DFT results

crystal; symmetry; method; B0 [GPa]
La3Pt4Cu2; C2/m; r²SCAN; 102
orthorhombic perovskite CaOsO₃; -; r²SCAN; 199
SrZr(PO₄)₂; P1̄; r²SCAN; 71
PbHfS3; Cmcm; r2SCAN+rVV10; 63
CuPtTe₄; P2/m; r2SCAN+rVV10; 52
Cd₆BeTe₇; R3m; MACE-MPA-0 (machine-learned potential); 36
CsZr₂BTe₂; P3̄m1; r2SCAN+rVV10; 65
beta-LiAsSe₂; -; r2SCAN+rVV10; 25